Computed values

Na3La3S3Te2Se (Cm) was studied in DFT (PBEsol), where its conventional cell volume equals 672.2 Å³, its number of formula units Z equals 2 and its volume per atom equals 28.01 Å³.
Within hybrid DFT (HSE06), wurtzite-stannite CdCu2GeS4 is found to have a cell volume (16 atoms) of 321.4 Å³.
GeSc2SeSi2Zr2 (Pmmn) was studied in DFT (r2SCAN), where its unit-cell volume (Z = 2) equals 309.4 Å³ and its volume per atom equals 19.34 Å³.
GaNbZr (P63/mmc) was studied in DFT (r2SCAN), where its unit-cell volume equals 109.9 Å³, its number of atoms in the cell equals 6 and its volume per atom equals 18.32 Å³.